Within rev-vdW-DF2, a neutral S-on-Te antisite (site 2 of 3) in Bi4S3Te3 (Cm) (30-atom cell, from the pure elements) is found to have a formation energy of -0.3 eV.
Ti4Ge2N7 (R3m) was studied in r²SCAN, where its density equals 4.90 g/cm³, its energy above competing phases equals 238 meV/atom, its cohesive energy equals 5.66 eV/atom and its states at Fermi level equals 0.26 per eV per atom.
C-type Pr2O3 was studied in r²SCAN, where its field gradient Vzz (O) equals 1.22 ×10²¹ V/m², its field gradient's asymmetry (O) equals 0.83, its quadrupole coupling size (O) equals 0.757 MHz and its highest NQR line (O) equals 0.206 MHz.
Nb14RuPd (Cmmm) was studied in r²SCAN, where its states at the Fermi level per eV per atom of its element (Nb 4d) equals 0.85, its states at the Fermi level per eV per atom of its element (Ru 4d) equals 0.49 and its states at the Fermi level per eV per atom of its element (Pd 4d) equals 0.35.
Within r²SCAN, Hf3ZrZnGa11 (P4mm) is found to have an electrons per atom (filled shells, Ga 4s) of 1.0, a band centre from the Fermi level (filled shells, Ga 4s) of -6.70 eV, an electrons per atom (filled shells, Ga 4p) of 2.1 and a band centre from the Fermi level (filled shells, Ga 4p) of -4.00 eV.
Within r²SCAN, trigonal Ta3NbZn8 (P3m1, no. 156) is found to have a unscreened plasma energy of free electrons of 2.58 eV, a least unscreened plasma energy over polarisations of 2.39 eV, a lowest plasmon of 17.16 eV, a plasmonic quality −ε1/ε2 at 633 nm of 0.22, a sunlight absorbed by an opaque piece of 42 % and a daylight through a 10 nm film of 26 %.
Hf5Si4 (P41212) was studied in r²SCAN, where its states at Fermi level with spin-orbit coupling equals 0.52 per eV per atom and its cohesive energy with spin-orbit coupling equals 6.26 eV/atom.
Ba4Pd4Te3Se (Imm2) (+3% biaxial strain in the (010) plane) was studied in r²SCAN, where its lowest optical phonon at the zone centre (negative if imaginary) equals 16.24 cm⁻¹.
SiTe glass was studied in r²SCAN+rVV10 (remark: a learned potential made the glass), where its density equals 4.091 g/cm³, its Young's modulus equals 28.784 GPa, its mean coordination equals 3.017, its mean bond length equals 2.486 Å and its formation energy equals 0.068 eV/atom.
Within r²SCAN+rVV10, monoclinic Bi2MnTe4 (C2/m, no. 12) is found to have an electrons per atom (filled shells, Bi 6s) of 2.0, a band centre from the valence band top (filled shells, Bi 6s) of -10.92 eV, an electrons per atom (filled shells, Bi 6p) of 2.6, an electrons per atom (filled shells, Mn 3d) of 5.4, a band centre from the valence band top (filled shells, Mn 3d) of -3.28 eV and an electrons per atom (filled shells, Te 5s) of 1.9.
Within r²SCAN, orthorhombic InGaN2 (C222, no. 21) is found to have a formation energy of -0.3 eV/atom.
Within r²SCAN + spin-orbit coupling, holes in pyrargyrite (Ag3SbS3) is found to have a highest power factor over relaxation time (300 K) of 3.2 ×10¹⁰ W/(m K² s), a highest power factor over relaxation time (600 K) of 8.6 ×10¹⁰ W/(m K² s) and a highest power factor over relaxation time (900 K) of 15 ×10¹⁰ W/(m K² s).
hexagonal CaHg2 (P6/mmm, no. 191) was studied in r²SCAN, where its width of hyperbolic range equals 0.09 eV and its mean interband ε2 from 800 to 2500 nm equals 22.
tetragonal RbK2PtO4 (I-4m2, no. 119) was studied in HSE06, where its sizes of the largest moments within atomic spheres (Pt) equals 0.90 μB and its sizes of the largest moments within atomic spheres (O) equals 0.40 μB.
Within HSE06 with spin-orbit coupling, antiferroelectric PbZrO3 is found to have a share of Rashba's pattern in the conduction edge's spins in HSE06 of 0.00 %, a valley splitting of the valence edge in HSE06 of 0.000 meV and an excess of the least direct gap over the band gap with spin-orbit coupling in HSE06 of 0.00 eV.
Na2LaNdSe4 (P2/m) was studied in r²SCAN+rVV10 shifted to the HSE06 gap, where its refractive index at 589 nm (perpendicular to the bc plane) equals 2.44, its refractive index at 589 nm (along c) equals 2.61 and its refractive index at 589 nm (along b) equals 2.61.
Within r²SCAN, tetragonal MgHg2 (I4/mmm, no. 139) is found to have an absorption of a small sphere in water (400 to 700 nm) of 8.3 μm²/μm³ and an absorption of a small sphere in water (700 to 1350 nm) of 2.6 μm²/μm³.
Within r²SCAN+rVV10, monoclinic C8H8Br2F2 (P21/c, no. 14) is found to have a field gradient Vzz (Br) of 73.5 ×10²¹ V/m², a field gradient's asymmetry (Br) of 0.02, a quadrupole coupling size (Br) of 548 MHz, a highest NQR line (Br) of 274 MHz, a field gradient Vzz (F) of 28.5 ×10²¹ V/m² and a field gradient's asymmetry (F) of 0.09.
Within rev-vdW-DF2, rhombohedral NbS2 (R-3m, no. 166) ((0001) plane strained biaxially by +2.4%) is found to have a density of states within about 0.2 eV of the Fermi level of 0.711 states/eV per atom and a mean Fermi velocity of 3.923 10⁵ m/s.
tetragonal Co5Al4Sn (P4/mmm, no. 123) was studied in GGA-PBEsol, where its lowest optical phonon at the zone centre (negative if imaginary) equals 78.88 cm⁻¹.
Within r²SCAN + spin-orbit coupling, orthorhombic Li2CoGaF8 (Cmmm, no. 65) is found to have an orbital moments (spins along c, Co) of 0.059 μB and an orbital moments (spins along a, Co) of 0.095 μB.
Within r²SCAN, orthorhombic HfNiZn2 (Cmcm, no. 63) is found to have a unscreened plasma energy of free electrons of 4.57 eV, a least unscreened plasma energy over polarisations of 2.03 eV, a lowest plasmon of 14.62 eV, a plasmonic quality −ε1/ε2 at 633 nm of 0.34, a sunlight absorbed by an opaque piece of 39 % and a daylight through a 10 nm film of 34 %.
Within r²SCAN with HSE06 band edges, H at an interstitial site in rhombohedral Rb2Cd(SeO3)2 (R-3m, no. 166) (remark: further charges may be stable) is found to have a zero phonon line (hole capture at charge -1) of 3.33 eV, a relaxation energy (hole capture at charge -1) of 0.99 eV, a mean phonon energy (hole capture at charge -1) of 64 meV, a classical barrier to nonradiative capture (hole capture at charge -1) of 1.38 eV, an emission peak if radiative (hole capture at charge -1) of 2.34 eV and an emission width at 300 K (hole capture at charge -1) of 0.65 eV.
monoclinic Rb2MnSc2S6 (C2/m, no. 12) was studied in r²SCAN, where its net magnetic moment equals 0.3 μB/atom.
Within r²SCAN, trigonal BaAlSiH (P3m1, no. 156) is found to have a distance to the next valence band of 0.02 eV.
Nb(110) grown on SrBi2Ta2O9(110) was studied in r²SCAN+rVV10, where its shortest distance across equals 1.98 Å and its interface dipole equals 0.138 eV.
Within r²SCAN with HSE06 band edges, a substitutional P impurity at the Si site in orthorhombic SrCaSi (Pnma, no. 62) (under the most favorable growth conditions for the defect) (remark: further charges may be stable) is found to have a formation energy with Fermi level in mid gap of -0.10 eV.
trigonal CsSb(AsO4)2 (P-3, no. 147) was studied in r²SCAN, where its nearest neighbours (As–O) equals 1.63 Å, its nearest neighbours (Sb–O) equals 1.97 Å and its nearest neighbours (Cs–O) equals 3.17 Å.
Within r²SCAN+rVV10, rhombohedral In2BiTe (R-3m, no. 166) is found to have a nearest neighbours (In–Bi) of 3.08 Å and a nearest neighbours (In–Te) of 3.12 Å.
Y2TiRh4Ge3 (P-4m2) was studied in r²SCAN, where its mean Bader basin volume (Y) equals 15.4 Å³, its mean Bader basin volume (Ti) equals 11.0 Å³, its mean Bader basin volume (Rh) equals 20.9 Å³ and its mean Bader basin volume (Ge) equals 16.9 Å³.
Within r²SCAN+rVV10, orthorhombic Sr3TeS2 (Immm, no. 71) is found to have an energy above hull of 55 meV/atom, a cohesive energy of 4.70 eV/atom, a density of 4.13 g/cm³ and a formation energy with spin-orbit coupling of -2.282 eV/atom.
trigonal CaCo2ZnGe2 (P-3m1, no. 164) was studied in r²SCAN, where its net magnetic moment equals 0.2 μB/atom.